1. TiRu$_2$O$_6$ (P2$_1$2$_1$2, No. 18): r²SCAN density 6.04 g/cm^3, formation energy ΔE$_{cp}$ relative to the most competing phases 45 meV atom⁻¹, atomisation energy per atom 5.67 eV/atom
2. ZrTiLiIn (P4mm, No. 99): GGA-PBEsol density 5.915 g/cm^3, average distance from each atom to its closest neighbor 2.796 Å, lattice constant a 3.311 Å, length of lattice vector c 6.678 Å, mean distance d$_{avg}$ of the 12 nearest atoms from the Li site 2.945 Å
3. melt-quenched amorphous In$_{0.34}$Mg$_{0.3}$Zn$_{0.25}$Ga$_{0.11}$O$_{1.225}$: r2SCAN+rVV10 (remark: a learned potential made the glass) density 5.41 g/cm^3
4. Zr$_{15}$VO$_{32}$ (P1, No. 1): r²SCAN density 5.70 g/cm^3, formation energy ΔE$_{cp}$ relative to the most competing phases 18 meV atom⁻¹, atomisation energy per atom 7.42 eV/atom
5. CdZn$_2$S$_3$ (Cc, No. 9): r2SCAN+rVV10 density 4.46 g/cm^3, formation energy ΔE$_{cp}$ relative to the most competing phases 9 meV atom⁻¹, atomisation energy per atom 3.22 eV/atom
6. SiNH (P2$_1$/c, No. 14), non-spin-polarized: r2SCAN+rVV10 density 2.05 g/cm^3, atomisation energy per atom 4.68 eV/atom
7. Cu$_4$As$_7$TeO$_{24}$ (C2, No. 5): r²SCAN density 5.78 g/cm^3, formation energy ΔE$_{cp}$ relative to the most competing phases 19 meV atom⁻¹, atomisation energy per atom 4.06 eV/atom, Fermi-level density of states 0.21 per eV per atom
8. HgGeSe (P2$_1$/m, No. 11): r2SCAN+rVV10 density 8.02 g/cm^3, formation energy ΔE$_{cp}$ relative to the most competing phases 70 meV atom⁻¹, atomisation energy per atom 2.60 eV/atom, Fermi-level density of states 0.09 per eV per atom